r2SCAN predicts that SnZr4C2Se (P-6m2) has an E_hull of 7 meV per atom, an E_coh of 6.60 eV per atom, a total density of states (TDOS) at EF of 0.37 per eV per atom, a band value of the electronic specific heat coefficient of 6.88 mJ/(mol K²), a mass density of 7.03 g/cm3 and a formation energy with SOC of -1.128 eV per atom. r2SCAN gives Fe2HfSc (Fm-3m) an E_hull of 214 meV per atom, an E_coh of 4.91 eV per atom, a total density of states (TDOS) at EF of 1.15 per eV per atom, a band value of the electronic specific heat coefficient of 10.84 mJ/(mol K²), a mass density of 8.72 g/cm3 and a formation energy with SOC of 0.015 eV per atom. r2SCAN gives Zn4Cu8La (I4/mmm) an E_hull of 62 meV per atom, an E_coh of 3.26 eV per atom, a total density of states (TDOS) at EF of 0.42 per eV per atom, a band value of the electronic specific heat coefficient of 12.7 mJ/(mol K²) and a mass density of 8.22 g/cm3. r2SCAN gives Mg4PtAu2 (R-3m) an E_hull of 2 meV per atom, an E_coh of 3.43 eV per atom, a total density of states (TDOS) at EF of 0.30 per eV per atom, a band value of the electronic specific heat coefficient of 4.90 mJ/(mol K²), a mass density of 8.80 g/cm3 and a formation energy with SOC of -0.665 eV per atom. r2SCAN gives Hf2CuAl (P4/mmm) an E_hull of 105 meV per atom, an E_coh of 5.30 eV per atom, a total density of states (TDOS) at EF of 0.63 per eV per atom, a band value of the electronic specific heat coefficient of 5.92 mJ/(mol K²), a mass density of 10.62 g/cm3 and a formation energy with SOC of -0.246 eV per atom. r2SCAN predicts that Pt6CoCr (P4/mmm) has an E_hull of 1 meV per atom, an E_coh of 5.52 eV per atom, a total density of states (TDOS) at EF of 1.20 per eV per atom, a band value of the electronic specific heat coefficient of 22.64 mJ/(mol K²), a mass density of 18.16 g/cm3 and a formation energy with SOC of -0.215 eV per atom. r2SCAN gives Ga3Co4Zr2 (Cmce) an E_hull of 109 meV per atom, an E_coh of 4.63 eV per atom, a total density of states (TDOS) at EF of 0.62 per eV per atom, a band value of the electronic specific heat coefficient of 13.23 mJ/(mol K²) and a mass density of 8.13 g/cm3. r²SCAN+U predicts that FrCuNiF6 (Imma) has an E_hull of 0.0 meV per atom, a total density of states (TDOS) at EF of 0.08 per eV per atom, a band value of the electronic specific heat coefficient of 1.71 mJ/(mol K²), a mass density of 5.68 g/cm3 and a formation energy with SOC of -2.274 eV per atom. r2SCAN predicts that BaCuP (P-6m2) has an E_hull of 0.0 meV per atom, an E_coh of 3.99 eV per atom, a total density of states (TDOS) at EF of 0.08 per eV per atom, a band value of the electronic specific heat coefficient of 0.54 mJ/(mol K²) and a mass density of 5.52 g/cm3. r2SCAN predicts that Sc2BiBa3O9 (P-3m1) has an E_hull of 35 meV per atom, an E_coh of 5.60 eV per atom, a total density of states (TDOS) at EF of 0.32 per eV per atom, a band value of the electronic specific heat coefficient of 11.1 mJ/(mol K²), a mass density of 6.43 g/cm3 and a formation energy with SOC of -2.768 eV per atom. r2SCAN gives PtIrMg2 (Fm-3m) an E_hull of 33 meV per atom, an E_coh of 4.68 eV per atom, a total density of states (TDOS) at EF of 0.30 per eV per atom, a band value of the electronic specific heat coefficient of 2.84 mJ/(mol K²), a mass density of 12.11 g/cm3 and a formation energy with SOC of -0.591 eV per atom. r2SCAN gives GaCuBa (P213) an E_hull of 0.0 meV per atom, an E_coh of 3.26 eV per atom, a total density of states (TDOS) at EF of 0.24 per eV per atom, a band value of the electronic specific heat coefficient of 1.68 mJ/(mol K²) and a mass density of 5.84 g/cm3. r2SCAN gives MgNiBi (P4/nmm) an E_hull of 49 meV per atom, an E_coh of 3.04 eV per atom, a total density of states (TDOS) at EF of 0.46 per eV per atom, a band value of the electronic specific heat coefficient of 3.24 mJ/(mol K²), a mass density of 8.22 g/cm3 and a formation energy with SOC of -0.130 eV per atom. r2SCAN gives Al2ZnLa8 (Immm) an E_hull of 84 meV per atom, an E_coh of 3.82 eV per atom, a total density of states (TDOS) at EF of 1.08 per eV per atom, a band value of the electronic specific heat coefficient of 28.0 mJ/(mol K²) and a mass density of 5.98 g/cm3. r2SCAN predicts that Ti5HfC5 (C2/m) has an E_hull of 75 meV per atom, an E_coh of 7.09 eV per atom, a total density of states (TDOS) at EF of 0.34 per eV per atom, a band value of the electronic specific heat coefficient of 8.9 mJ/(mol K²), a mass density of 6.24 g/cm3 and a formation energy with SOC of -0.920 eV per atom. r2SCAN predicts that ordered MnNi2Ga0.5Al0.5 (P4/mmm) has an E_hull of 0.0 meV per atom, an E_coh of 4.39 eV per atom, a total density of states (TDOS) at EF of 0.38 per eV per atom, a band value of the electronic specific heat coefficient of 3.56 mJ/(mol K²) and a mass density of 7.64 g/cm3.